| compound | symmetry | theory | result |
|---|---|---|---|
| Sr₂CaRuO₆ | Fm-3m, cubic | r²SCAN | unit cell volume 550.4 Å³; number of formula units Z 4 |
| Cu2BiO3 | P21/c | r²SCAN | cell volume V 323.3 Å³; number of atoms in the cell 24; volume per atom 13.47 Å³ |
| In₂S₂Te | Cc, monoclinic | HSE06 | conventional cell volume 631.2 Å³; number of formula units Z 4 |
| cubic Laves phase TaCo₂ | - | GGA-PBEsol | unit-cell volume 293.0 Å³; number of atoms in the cell 24 |
| Ti₃VMo₄ | Immm, orthorhombic | r²SCAN | unit cell volume 247.2 Å³; number of formula units Z 2 |
| BiSb₃ | R-3m, rhombohedral | SevenNet-l3i5 (machine-learned potential) | volume of the unit cell (hexagonal axes) 802.2 Å³; number of atoms in the cell 24; volume per atom 33.42 Å³ |
| BaYCuTe₃ | Cmcm, orthorhombic | HSE06 | volume of the conventional unit cell 755.5 Å³; number of atoms in the cell 24; volume per atom 31.48 Å³ |
| NbWO₅ | P2/m, monoclinic | r²SCAN+U | cell volume V (Z = 4) 381.9 Å³; volume per atom 13.64 Å³ |
| Ba2Bi2O5 | P21/c | r²SCAN | unit cell volume (18 atoms) 339.3 Å³ |
| InNF | C2/m, monoclinic | r²SCAN+rVV10 | unit cell volume (Z = 4) 241.7 Å³ |
| Li2In2SiS6 | Cc | r²SCAN+D3(BJ)-ATM | unit cell volume (Z = 4) 959.5 Å³ |
| AlInPSb | Cm | r²SCAN+SOC | unit cell volume 432.4 Å³; number of formula units Z 4; volume per atom 27.02 Å³ |
| In₃VO₄ | P6₃, hexagonal | r²SCAN+U | unit cell volume (16 atoms) 322.4 Å³ |
| Ti₆Ni₇ | R-3m, rhombohedral | GGA-PBEsol | cell volume (hexagonal axes, 39 atoms) 497.2 Å³; volume per atom 12.75 Å³ |
| orthorhombic perovskite LaInO₃ | - | r²SCAN | conventional cell volume 281.5 Å³; number of atoms in the cell 20; volume per atom 14.08 Å³ |
| LaAu2Si2 | I4/mmm | GGA-PBEsol | cell volume V (Z = 2) 196.3 Å³; volume per atom 19.63 Å³ |
| LiAuTe | P6₃/mmc, hexagonal | PET-MAD-S 1.6 (machine-learned potential) | volume of the unit cell (6 atoms) 143.8 Å³; volume per atom 23.97 Å³ |
| ScZr2Co9 | R-3m | r²SCAN | conventional cell volume (hexagonal axes) 481.0 Å³; number of atoms in the cell 36; volume per atom 13.36 Å³ |
| Mg₂HgO₃ | C2/m, monoclinic | r²SCAN+D3(BJ)-ATM | volume of the unit cell 140.1 Å³; number of atoms in the cell 12 |
| tetragonal Heusler Rh₂CoSb | - | GGA-PBEsol | conventional cell volume 113.5 Å³; number of formula units Z 2 |
| Fe₃Ni₂Pt₄ | Imm2, orthorhombic | GGA-PBEsol | volume of the unit cell (Z = 2) 233.3 Å³ |
| LaRh₂Si₂N | I4/mmm, tetragonal | r²SCAN+SOC | unit cell volume 190.2 Å³; number of formula units Z 2 |
| CoIr₂ | P6₃/mmc, hexagonal | LDA | cell volume V (Z = 2) 76.44 Å³ |
| MgNiB | Pnma, orthorhombic | GGA-PBE | volume of the unit cell (Z = 4) 134.9 Å³ |
| Ti | Im-3m, cubic | AM05 | unit cell volume (2 atoms) 33.09 Å³; volume per atom 16.55 Å³ |
| RuB₄ | Pnnm, orthorhombic | MACE-MPA-0 (machine-learned potential) | volume of the conventional unit cell (10 atoms) 80.91 Å³ |
| Y₂Cl₃ | C2/m, monoclinic | r²SCAN+rVV10 | cell volume 511.4 Å³; number of atoms in the cell 20 |
| MgAu₂ | Cmcm, orthorhombic | r²SCAN | unit cell volume 208.7 Å³; number of formula units Z 4 |
| antiperovskite Fe3RhN | Pm-3m | r²SCAN | volume of the unit cell (5 atoms) 56.50 Å³; volume per atom 11.30 Å³ |
| NaRe₈Te₈Se₈Cl₃₁ | P1, triclinic | HSE06+D3 | unit cell volume 1468 Å³; number of atoms in the cell 56 |
| delta-TiN | - | SevenNet-l3i5 (machine-learned potential) | unit cell volume (Z = 4) 76.82 Å³; volume per atom 9.602 Å³ |
| TaW₂ReP₄ | C2, monoclinic | SevenNet-0 (machine-learned potential) | unit cell volume 237.4 Å³; number of formula units Z 2 |